Computed values

| Formula | Symmetry | Case | Functional | Remark | Result |
|---|---|---|---|---|---|
| AgAlO<sub>8</sub>Si<sub>3</sub> | P-1, No. 2 | - | DFT-HSE06 | - | theoretical band gap 4.90 eV |
| SrNi(SO4)2 | R-3 | - | r2SCAN+U | - | theoretical band gap 4.51 eV |
| P<sub>4</sub>S<sub>12</sub>U(1 0 0) surface | I4<sub>1</sub>/a, No. 88 | PS-terminated, with S beneath, from the bulk band edges | DFT-HSE06 | - | E<sub>vac</sub> − E<sub>VBM</sub> 7.03 eV |
| Ba<sub>2</sub>O<sub>3</sub>Pd | Immm, No. 71 | - | HSE06 with spin–orbit coupling | - | intrinsic conductivity per unit relaxation time (σ/τ) at T = 900 K 0.00046 ×10¹⁸ per Ω m s |
| ErBi | Fm-3m | electrons | DFT-HSE06 | - | maximum PF/τ at 300 K 1.1 ×10¹⁰ W/(m K² s); maximum PF/τ at 600 K 4.2 ×10¹⁰ W/(m K² s); maximum PF/τ at 900 K 9.3 ×10¹⁰ W/(m K² s) |
| Y2FePtC | P4/mmm | - | DFT-r2SCAN | - | resistivity–mean free path product along the worst axis 22.3 ×10⁻¹⁶ Ω m² |
| NbFeSb | F-43m | - | GW (G₀W₀@r2SCAN) | - | Z<sub>VBM</sub> 0.70; Z(CBM) 0.75 |
| HfN<sub>3</sub>Sc<sub>2</sub>(1 1 0) surface | P4/nmm, No. 129 | - | DFT-r2SCAN | - | workfunction 2.12 eV |
| D019 Ti3Ga | P63/mmc | - | DFT-r2SCAN | - | high-energy cut-off of the phonon spectrum 37 meV |
| Fm-3m Al(100) on P4mm BaTiO3(100) | - | - | r2SCAN+rVV10 with HSE06 band edges | this method failed a lab check: a barrier's change between two metals on one substrate | n-type barrier height 0.170 eV; p-type barrier height 3.11 eV |
| Co<sub>8</sub>LuYb<sub>3</sub> | P-4m2, No. 115 | - | PBEsol+SOC | 4f moments left out | N(E) within ~0.4 eV of E<sub>F</sub> 1.225 states/eV per atom; maximum atom-resolved spin moment 1.283 Bohr magnetons; maximum absolute m<sub>orb</sub> over all atomic sites 0.104 Bohr magnetons; mixing energy relative to YbCo<sub>2</sub> and LuCo<sub>2</sub> in the Fd-3m structure -10.39 meV atom⁻¹ |
| BiSeTe | C2/m, No. 12 | electron transport | HSE06 with spin–orbit coupling | - | thermopower at 900 K for a doping level of 1e+18 cm⁻³ -1 uV/K; thermopower at 900 K for a doping level of 1e+19 cm⁻³ -35 uV/K; thermopower at 900 K for a doping level of 1e+20 cm⁻³ -169 uV/K |
| CaLa2VO6 | R-3 | - | LC-ωPBE | - | average volume per atom 13.2 Å3/atom |
| Na2Cd(SO4)2 | C2/c | - | DFT-r2SCAN | - | electron effective mass for density of states calculations 0.57 m_0; 300 K effective density of conduction-band states N<sub>C</sub> 1.1e+19 per cm³; energy separation to the next conduction band 1.29 eV; m<sub>h</sub> 3.4 m_0; m<sub>dh</sub>* 5.4 m_0; valence band effective density of states N<sub>v</sub> at 300 K 3.2e+20 per cm³ |
| C<sub>9</sub>GaRbTe<sub>2</sub>(1 0 0) surface | P2<sub>1</sub>/c, No. 14 | - | r2SCAN+rVV10 | - | surface energy 0.11 J/m2 |
| Hf<sub>3</sub>MnN<sub>8</sub>Sc<sub>3</sub> | R-3m, No. 166 | - | DFT-r2SCAN | - | resistivity–mean free path product along the worst axis 29.6 ×10⁻¹⁶ Ω m² |